Calculated properties

Q: What does r2SCAN give for Nd2BiO (P4/nmm)?
A: The E_form is -2.14 eV atom⁻¹.

Task: estimate the HSE06 result for Ba4SbBr5 (C2/m).
Answer: E_form -2.17 eV atom⁻¹

Q: What does r²SCAN+U give for orthorhombic K2 Mo1 O6 P1 (Fmm2, no. 42)?
A: The E_form is -2.33 eV atom⁻¹.

Q: What does r²SCAN+rVV10 give for triclinic C₁₆H₁₂N₂O₅ (P-1, no. 2)?
A: The E_form is -0.19 eV atom⁻¹.

Q: What does OFR2 give for hexagonal molybdenum aluminum boride (MoAlB₄) (P6/mmm, no. 191)?
A: The E_form is -0.15 eV atom⁻¹.

Task: estimate the rVV10 result for 2-MnP4 (P-1).
Answer: E_form -0.33 eV atom⁻¹

Q: What does HSE06 give for monoclinic zinc arsenide (ZnAs₂) (P2₁/c, no. 14)?
A: The E_form is -0.23 eV atom⁻¹.
In the lab, it shows a formation enthalpy of -7.6 kcal/mol (298 K).

Task: estimate the PBEsol result for trigonal Ge1 O6 Sr1 Te1 (P312, no. 149).
Answer: E_form -1.89 eV atom⁻¹

Task: estimate the RPA@PBEsol result for tetragonal hafnium cobalt nitride (Hf₂CoN₂) (I4/mmm, no. 139) (remark: doubtful: it includes the strain energy of another functional's geometry).
Answer: E_form -1.38 eV atom⁻¹

Task: estimate the r2SCAN result for cubic Au-Cd compound Au₃Cd (Pm-3m, no. 221).
Answer: E_form -0.15 eV atom⁻¹

Task: estimate the MACE-MPA-0 (machine-learned potential) result for monoclinic Sc-Mn-Cu compound Sc₈MnCu₂ (C2/m, no. 12).
Answer: E_form -0.10 eV atom⁻¹

Task: estimate the r²SCAN+rVV10 result for orthorhombic At4 Fr1 Rb3 (Cmmm, no. 65).
Answer: E_form -1.50 eV atom⁻¹